Simulation summary

r2SCAN+rVV10 predicts that non-crystalline ZrO2-Al2O3 (molar ratio 81:19) (remark: a learned potential made the glass) has a harmonic heat capacity (500 K) of 0.621 J/(g K) and a harmonic heat capacity (600 K) of 0.645 J/(g K).
r2SCAN meta-GGA gives PdPt2Cu5 in I4/mmm a mean Bader charge (Pd) of -0.24 e, a mean Bader charge (Pt) of -0.56 e and a mean Bader charge (Cu) of 0.27 e.
r2SCAN+U predicts that InMoOF2 in No. 123 has a formation energy of -1.9 eV/atom.
MACE-MPA-0 (machine-learned potential) gives Y2Se3 (yttrium selenide) in No. 167 a formation energy of -1.9 eV/atom.
r2SCAN+rVV10 gives the (100) surface of InAl3Sb4 in P-43m (ending in half a plane of InAl over 2 Sb) an outer atoms move out from slab middle (In) of -0.22 Å and an outer atoms move out from slab middle (Al) of -2.42 Å.
HSE06 hybrid DFT gives hole transport in KTmS2 (potassium thulium sulfide) in No. 166 a Seebeck coefficient at 900 K (doping 1e+18 per cm³) of 708 μV/K, a Seebeck coefficient at 900 K (doping 1e+19 per cm³) of 510 μV/K, a Seebeck coefficient at 900 K (doping 1e+20 per cm³) of 314 μV/K and a Seebeck coefficient at 900 K (doping 1e+21 per cm³) of 139 μV/K.
r2SCAN meta-GGA predicts that Zr2Co in I4/mcm has a field gradient Vzz (Zr) of 9.08 ×10²¹ V/m², a field gradient's asymmetry (Zr) of 0.77, a quadrupole coupling size (Zr) of 38.7 MHz, a highest NQR line (Zr) of 10.6 MHz, a field gradient Vzz (Co) of -2.29 ×10²¹ V/m² and a field gradient's asymmetry (Co) of 0.13.
r2SCAN+rVV10 predicts that Hg7Tl5 intermetallic in No. 12 has a formation energy of 0.0 eV/atom.
r2SCAN+rVV10 with HSE06 band edges gives monolayer LaOCl stacked on monolayer TiNBr an electron barrier from the lower sheet into the upper of 3.20 eV.
r2SCAN+rVV10 with HSE06 band edges predicts that substitutional F on the S site (F_S) in Ba2TiS4 (barium titanium sulfide) in No. 11 (4f position, fractional coordinates -0.01, 0.01, 0.72) (remark: further charges may be stable) has a zero phonon line (hole capture at charge 0) of 2.25 eV, a relaxation energy (hole capture at charge 0) of 0.63 eV, a mean phonon energy (hole capture at charge 0) of 36 meV, a lower bound on the Huang Rhys factor (hole capture at charge 0) of 17.5, a classical barrier to nonradiative capture (hole capture at charge 0) of 1.04 eV and an emission peak if radiative (hole capture at charge 0) of 1.62 eV.
G₀W₀@r2SCAN (with r2SCAN's spin-orbit coupling added) predicts that C12N2Br2F8 in No. 14 has a computed least direct gap by G0W0 with spin-orbit coupling of 4.17 eV and a computed excess of the least direct gap over the band gap by G0W0 with spin-orbit coupling of 0.07 eV.
r2SCAN meta-GGA gives Gd2NiRhB2N2 in P-4m2 a magnetic moment of 0.0 μB/atom.
r2SCAN shifted to the HSE06 gap gives Sr2EuRuO6 (strontium europium ruthenium oxide) in No. 14 a computed onset above band gap of 0.10 eV, an onset of direct absorption at 10 per μm of 2.62 eV, a direct absorption at 589 nm of 0.00 per μm and an efficiency of an ideal solar cell 0.5 μm thick by direct absorption of 11.6 %.
r2SCAN+U gives Mn3O2F4 in No. 14 a site moments (O) of -0.08 μB.
HSE06 hybrid DFT gives ZnAl2S2TeSe in No. 1 a computed band gap of 3.1 eV.
r2SCAN with HSE06 band edges gives an O self-interstitial (O_i) in Ca2SnO4 (calcium tin oxide) in No. 55 a transition level above valence band (+2/+1) of 0.38 eV, a transition level below conduction band (+2/+1) of 4.12 eV, a transition level above valence band (+1/0) of 1.04 eV, a transition level below conduction band (+1/0) of 3.46 eV, a transition level above valence band (0/-2) of 2.83 eV and a transition level below conduction band (0/-2) of 1.66 eV.
r2SCAN+U predicts that CuPdO3 (copper palladium oxide) in No. 2 has a computed least direct gap of 1.21 eV.
r2SCAN+rVV10 gives Fm-3m KH(100) on I-42d CuInS2(110), fit 2 a work of separation of 0.769 J/m², a shortest distance across of 1.78 Å and an interface dipole of -2.59 eV.
DFT (PBEsol) gives a neutral O monovacancy (V_O) in Ba2CaBiO6 (barium calcium bismuth oxide) in No. 148 (relative to the pure elements, supercell of 30 atoms) a formation energy of -0.5 eV.
HSE06 with spin–orbit coupling predicts that RhSi3P3 in No. 4 has a undoped conductivity over relaxation time (best conducting, 900 K) of 0.00048 ×10¹⁸ per Ω m s, a undoped conductivity over relaxation time (second, 900 K) of 0.00021 ×10¹⁸ per Ω m s and a undoped conductivity over relaxation time (third, 900 K) of 7.8e-05 ×10¹⁸ per Ω m s.
r2SCAN meta-GGA gives the 193Ir Mössbauer spectrum of Ba6IrGa intermetallic in No. 6 an isomer shift against Ir metal (Ir) of 1.70 mm/s.
r2SCAN+rVV10 gives orthorhombic BaTiO3 (100) covered by Ba2Nb5O9 (001) a shortest distance across of 2.14 Å and an interface dipole of -1.95 eV.
r2SCAN with spin–orbit coupling predicts that conduction electrons in Ca2CuZn2P3 (calcium copper zinc phosphide) in No. 194 (remark: The undoped crystal's own electrons and holes change the coefficient by 10 μV/K or more up to 10¹⁹ per cm³ at 600 K and up to 10²⁰ at 900 K, and the second set's often at heavier doping and lower temperature too. Those values, of which some even have their sign reversed, hang on the gap, and on giving electrons and holes the same relaxation time. r2SCAN usually makes a gap too narrow. HSE06 gives these bands a gap of 0.88 eV) has a Seebeck coefficient at 300 K (doping 1e+18 per cm³) of -567 μV/K, a Seebeck coefficient at 300 K (doping 1e+19 per cm³) of -371 μV/K, a Seebeck coefficient at 300 K (doping 1e+20 per cm³) of -194 μV/K and a Seebeck coefficient at 300 K (doping 1e+21 per cm³) of -65 μV/K.
r2SCAN meta-GGA predicts that a (110) slab of BaCuAs (barium copper arsenide) in No. 109 (4.7 Å slab) has a surface electron affinity of 2.4 eV.